PBE+SOC gives cubic BaCa3 (Fm-3m) a conventional cell volume of 740.2 Å³ and a number of formula units Z of 4.

revTPSS predicts that stishovite (SiO2) has a conventional cell volume (6 atoms) of 47.46 Å³.

r²SCAN predicts that half-Heusler ZrRuTe has a conventional cell volume of 249.3 Å³ and a number of formula units Z of 4.

HSE06 predicts that hexagonal BaPt5 (P6/mmm) has a conventional cell volume of 115.3 Å³ and a number of formula units Z of 1.

r²SCAN gives trigonal CuFeScIrO5 (P3m1) a conventional cell volume of 105.4 Å³ and a number of atoms in the cell of 9.

r2SCAN-L gives C11b Zr2Pd a conventional cell volume (Z = 2) of 121.1 Å³.

LDA predicts that Ca6MgCd3InGa (I4mm) has a conventional cell volume of 620.2 Å³ and a number of formula units Z of 2.

GGA-PBEsol gives monoclinic CuInW2O8 (C2/c) a conventional cell volume (48 atoms) of 550.9 Å³.

GGA-PBE gives In2GaSbAs2 (Imm2) a conventional cell volume (12 atoms) of 356.2 Å³.

GGA-PBEsol predicts that Gd2SiMoO8 (I-4) has a conventional cell volume (Z = 2) of 283.7 Å³.

GGA-PBEsol gives orthorhombic Sr2CuO2F2 (Fmmm) a conventional cell volume (Z = 4) of 394.2 Å³.

r²SCAN gives monoclinic GeSiTe3 (P21/c) a conventional cell volume of 721.2 Å³ and a number of formula units Z of 4.

MACE-MPA-0 (machine-learned potential) predicts that monoclinic LaSc4AlN6 (C2/m) has a conventional cell volume (Z = 2) of 293.1 Å³.

MACE-MPA-0 (machine-learned potential) gives 2H-CuGaO2 a conventional cell volume (8 atoms) of 91.81 Å³ and a volume per atom of 11.48 Å³.

r2SCAN+rVV10 predicts that tetragonal Ba2CoO2Cl2 (I4/mmm) has a conventional cell volume (14 atoms) of 275.4 Å³.

r2SCAN+rVV10 gives CuCdAlTe3 (Cm) a conventional cell volume of 352.2 Å³ and a number of formula units Z of 2.

GGA-PBE predicts that rhombohedral PbAl2TiO6 (R32) has a conventional cell volume (hexagonal axes, 30 atoms) of 319.4 Å³.

r²SCAN gives Hf2Nb2Mn6GaAl (R3m) a conventional cell volume (hexagonal axes) of 558.0 Å³, a number of formula units Z of 3 and a volume per atom of 15.50 Å³.

LDA gives tetragonal PuIn (P4/mmm) a conventional cell volume of 45.41 Å³ and a number of atoms in the cell of 2.

MEAM (force field) gives Pt2Mo-type VNi2 (Immm) (remark: doubtful: it relaxed to a cell whose proportions differ from the given one's by over 8%) a conventional cell volume (6 atoms) of 72.85 Å³.

SevenNet-l3i5 (machine-learned potential) gives monoclinic MgZnCd3O5 (Cm) a conventional cell volume (20 atoms) of 300.4 Å³ and a volume per atom of 15.02 Å³.

r²SCAN predicts that szomolnokite (H2FeSO5) (remark: not the ground state) has a conventional cell volume of 361.2 Å³ and a number of atoms in the cell of 36.

LDA gives hexagonal BN a conventional cell volume of 34.84 Å³, a number of atoms in the cell of 4 and a volume per atom of 8.710 Å³.

r2SCAN+rVV10 predicts that KI (P63/mmc) has a conventional cell volume of 215.3 Å³, a number of atoms in the cell of 4 and a volume per atom of 53.83 Å³.

r2SCANh gives triclinic Sn(PO4)(OH) (P-1) a conventional cell volume (Z = 2) of 184.0 Å³.

SevenNet-l3i5 (machine-learned potential) predicts that tetragonal Cr3B2 (P4/mbm) has a conventional cell volume of 90.46 Å³ and a number of atoms in the cell of 10.

PET-MAD-S 1.6 (machine-learned potential) predicts that tetragonal Ba2SnO4 (I4/mmm) has a conventional cell volume (14 atoms) of 230.2 Å³ and a volume per atom of 16.44 Å³.

r²SCAN gives Fe4Rh3Pd (P4/mmm) a conventional cell volume of 108.2 Å³ and a number of atoms in the cell of 8.

BLYP predicts that cubic InN has a conventional cell volume of 137.8 Å³ and a number of formula units Z of 4.

vdW-DF2 predicts that cubic Sr2LuFeO6 (Fm-3m) (remark: not the ground state) has a conventional cell volume (40 atoms) of 544.3 Å³ and a volume per atom of 13.61 Å³.

r²SCAN predicts that tetragonal AgTh2V3O12 (I41/amd) has a conventional cell volume (72 atoms) of 1041 Å³.

GGA-PBEsol predicts that tetragonal Ta3Pb (I-42m) has a conventional cell volume of 629.0 Å³ and a number of atoms in the cell of 32.